* Na2YAsO4 (P2/m): vdW-DF2 unit cell volume (8 atoms) 110.5 Å³
* Ti8Fe2ZnCd (I4/mmm): PET-OMat-S (machine-learned potential) unit cell volume (24 atoms) 379.8 Å³
* La2Rh4ZnIn5 (Cmmm): PBEsol unit cell volume 491.5 Å³, number of atoms in the cell 24
* GeSb2SeTe3 (Imm2): PBEsol unit cell volume (14 atoms) 420.8 Å³
* YTaIr2Sb2 (Pmn21): r2SCAN unit cell volume 257.9 Å³, number of atoms in the cell 12
* Na3PbIn3O8 (R-3m): r2SCAN unit cell volume (hexagonal axes, Z = 3) 608.0 Å³
* SrIrO6I (P312): PBEsol unit cell volume 128.8 Å³, number of formula units Z 1
* TiV2 (I4/mmm): PET-MAD-S 1.6 (machine-learned potential) unit cell volume 88.20 Å³, number of atoms in the cell 6